DFT results

According to r²SCAN+U shifted to the HSE06 gap, monoclinic MnVO4 [C2/m, #12] has a refractive index in the long-wavelength limit of 2.26, a high-frequency relative permittivity of 5.13, an index of refraction n for 589 nm light of 2.38, a long-wavelength birefringence of 0.166, a birefringence value (Δn) at λ = 589 nm of 0.197 and an Abbe number of 14.
According to GGA-PBEsol, WC-type vanadium(III) nitride [P-6m2, #187] has a bulk elastic modulus of 364 GPa. When VN (B1, Fm-3m) is measured, the bulk modulus is 268 GPa (film on MgO substrate).